Computed values

| Formula | Space group | Method | Result |
|---|---|---|---|
| Ba2BiAlTe5 | Cmc21 | r2SCAN+rVV10 | electron effective mass for density of states calculations 0.44 m_0; Nc at 300 K 7.3e+18 per cm³; energy difference between the first and second conduction bands 0.18 eV; hole effective mass 0.96 m_0; density-of-states mass md* for holes 1.8 m_0; NV (300 K) 6e+19 per cm³ |
| Y3AuO6 | P-1 | r2SCAN | electron effective mass for density of states calculations 2.9 m_0; Nc at 300 K 1.3e+20 per cm³; energy difference between the first and second conduction bands 2.95 eV; hole effective mass 2.3 m_0; density-of-states mass md* for holes 2.8 m_0; NV (300 K) 1.2e+20 per cm³ |
| rhombohedral scandium(III) selenide | R-3, No. 148 | r2SCAN | electron effective mass for density of states calculations 6.6 m_0; Nc at 300 K 4.3e+20 per cm³; energy difference between the first and second conduction bands 0.27 eV; hole effective mass 0.50 m_0; density-of-states mass md* for holes 0.89 m_0; NV (300 K) 2.1e+19 per cm³ |
| tetragonal Fr₃AmF₈ | I4/mmm, No. 139 | r2SCAN | electron effective mass for density of states calculations 16 m_0; Nc at 300 K 1.6e+21 per cm³; separation between the lowest conduction band and the next one of the same spin 0.00 eV; energy offset to the CBM of the other spin channel 1.42 eV; hole effective mass 12 m_0; density-of-states mass md* for holes 8.3 m_0 |
| orthorhombic CsCu₂Br₃ | Cmcm, No. 63 | r2SCAN+rVV10 | electron effective mass for density of states calculations 0.35 m_0; Nc at 300 K 5.1e+18 per cm³; energy difference between the first and second conduction bands 1.58 eV; hole effective mass 2.8 m_0; density-of-states mass md* for holes 2.4 m_0; NV (300 K) 9.5e+19 per cm³ |
| monoclinic KVMo₂O₈ | C2/c, No. 15 | r2SCAN+U | electron effective mass for density of states calculations 3.3 m_0; Nc at 300 K 1.5e+20 per cm³; separation between the lowest conduction band and the next one of the same spin 0.06 eV; energy offset to the CBM of the other spin channel 0.53 eV; hole effective mass 14 m_0; density-of-states mass md* for holes 9.0 m_0 |
| monoclinic Na₂USb₂S₆ | C2/m, No. 12 | r2SCAN+rVV10 | electron effective mass for density of states calculations 13 m_0; Nc at 300 K 1.2e+21 per cm³; separation between the lowest conduction band and the next one of the same spin 0.27 eV; hole effective mass 2.8 m_0; density-of-states mass md* for holes 4.8 m_0; NV (300 K) 2.6e+20 per cm³ |
| triclinic Ni₄Mo₄O₁₇(O₂) | P1, No. 1 | r2SCAN+U | electron effective mass for density of states calculations 20 m_0; Nc at 300 K 2.3e+21 per cm³; separation between the lowest conduction band and the next one of the same spin 0.07 eV; hole effective mass 41 m_0; density-of-states mass md* for holes 13 m_0; NV (300 K) 1.2e+21 per cm³ |
| cubic K₆SrCl₈ | Fm-3m, No. 225 | r2SCAN+rVV10 | electron effective mass for density of states calculations 0.46 m_0; Nc at 300 K 7.9e+18 per cm³; energy difference between the first and second conduction bands 0.89 eV; hole effective mass 6.8 m_0; density-of-states mass md* for holes 10 m_0; NV (300 K) 8.4e+20 per cm³ |
| tetragonal La₂NbO₅ | I4/m, No. 87 | r2SCAN | electron effective mass for density of states calculations 3.9 m_0; Nc at 300 K 1.9e+20 per cm³; energy difference between the first and second conduction bands 0.67 eV; hole effective mass 0.51 m_0; density-of-states mass md* for holes 5.9 m_0; NV (300 K) 3.6e+20 per cm³ |
| monoclinic CsScP₂Se₄S₃ | C2, No. 5 | r2SCAN+rVV10 | electron effective mass for density of states calculations 1.3 m_0; Nc at 300 K 3.8e+19 per cm³; energy difference between the first and second conduction bands 0.47 eV; hole effective mass 2.0 m_0; density-of-states mass md* for holes 3.2 m_0; NV (300 K) 1.4e+20 per cm³ |
| cubic Rb₂PbZnF₆ | Fm-3m, No. 225 | r2SCAN | electron effective mass for density of states calculations 2.1 m_0; Nc at 300 K 7.8e+19 per cm³; energy difference between the first and second conduction bands 1.19 eV; hole effective mass 0.93 m_0; density-of-states mass md* for holes 2.4 m_0; NV (300 K) 9.2e+19 per cm³ |
| monoclinic C₅H₇BClNO₂ | Pc, No. 7 | r2SCAN+rVV10 | electron effective mass for density of states calculations 18 m_0; Nc at 300 K 1.9e+21 per cm³; energy difference between the first and second conduction bands 0.00 eV; hole effective mass 8.3 m_0; density-of-states mass md* for holes 11 m_0; NV (300 K) 8.8e+20 per cm³ |
| monoclinic K₃Bi₂InS₆ | C2/m, No. 12 | r2SCAN+rVV10 | electron effective mass for density of states calculations 0.73 m_0; Nc at 300 K 1.6e+19 per cm³; energy difference between the first and second conduction bands 0.32 eV; hole effective mass 1.3 m_0; density-of-states mass md* for holes 7.8 m_0; NV (300 K) 5.5e+20 per cm³ |
| triclinic C₅H₈N₂O₅ | P-1, No. 2 | r2SCAN+rVV10 | electron effective mass for density of states calculations 10 m_0; Nc at 300 K 8.2e+20 per cm³; energy difference between the first and second conduction bands 0.08 eV; hole effective mass 6.5 m_0; density-of-states mass md* for holes 8.4 m_0; NV (300 K) 6.1e+20 per cm³ |
| Li3(NH)(NH2) | Pm | r2SCAN | electron effective mass for density of states calculations 0.50 m_0; Nc at 300 K 8.9e+18 per cm³; energy difference between the first and second conduction bands 2.12 eV; hole effective mass 2.0 m_0; density-of-states mass md* for holes 5.0 m_0; NV (300 K) 2.8e+20 per cm³ |